Computed values

ScTi5 [C2/c] / r2SCAN meta-GGA / theoretical VBM–CBM gap: 0.00 eV
Co3IrAlGa3 [Pmmm] / PBEsol+DMFT / largest long-lived d-shell local moment in the paramagnetic state: 0.253 μB / maximum instantaneous local moment of a d shell: 1.369 μB / m*/m_band: 1.477
NdBa2SbO6 [R-3], K incorporated on the Ba sublattice (KBa) / r2SCAN with HSE06 band edges / ZPL of the conduction-band-to-defect transition (initial charge state 0): 4.92 eV / relaxation energy for electron capture in charge state 0: 1.27 eV / ⟨ħω⟩ (e⁻ capture, initial q = 0): 52 meV / lower bound on the HR factor for electron capture at charge 0: 24.2 / classical electron capture barrier for charge state 0: 2.64 eV / luminescence band maximum for radiative capture of an electron by the defect with charge 0: 3.66 eV
YbKSiS4 [P21], on the r2SCAN structure / r2SCANh / theoretical minimum direct band gap: 1.15 eV
CuPdSrSb2 [P4/nmm] / r2SCAN meta-GGA / bare conduction-electron plasma energy E_p: 3.99 eV / lowest unscreened intraband plasma energy over electric-field directions: 2.84 eV / lowest plasmon frequency: 13.38 eV / localised surface plasmon Q factor (−ε_1/ε_2) for 633 nm light: 0.00 / solar absorptivity of the opaque material: 47 % / daylight transmission at 10 nm thickness: 58 %
NbAuAl [I4mm] / r2SCAN meta-GGA / bare conduction-electron plasma energy E_p: 4.13 eV / lowest unscreened intraband plasma energy over electric-field directions: 2.84 eV / lowest plasmon frequency: 16.82 eV / solar absorptivity of the opaque material: 43 % / daylight transmission at 10 nm thickness: 21 % / hyperbolic window width: 0.00 eV
CaSbAs [Cmcm] / r2SCAN+rVV10 / Fermi-level DOS including spin-orbit effects: 0.32 per eV per atom
Ni6GaAl5 [Cmmm] / r2SCAN meta-GGA / C11: 319 GPa / C12: 60.2 GPa / C13: 152 GPa / C22: 319 GPa / C23: 152 GPa / C33: 228 GPa
SnSeS [C2/m] / r2SCAN+rVV10 / energy above hull (E_hull): 9 meV per atom / cohesive energy per atom: 3.56 eV/atom / D_calc: 5.07 g cm⁻³ / formation enthalpy with spin-orbit coupling: -0.469 eV/atom
MnMo8 [I4/mmm] / r2SCAN meta-GGA / rigidity modulus: 110 GPa / modulus of elasticity in tension: 286 GPa / Poisson ratio: 0.30 / D_calc: 9.84 g cm⁻³ / modulus of hydrostatic compression: 239 GPa / elastic anisotropy index Aᵁ: 0.15
AlRhTm [Pnma] / r2SCAN meta-GGA / hyperbolic window width: 0.00 eV / mean interband ε″ (800–2500 nm): 37
dimolybdenum carbide [P-31m] / DFT (PBEsol) / heat of formation: -0.19 eV/atom [experiment: Mo2C (cph metal sublattice): formation enthalpy = -46 kJ/mol (298 K)]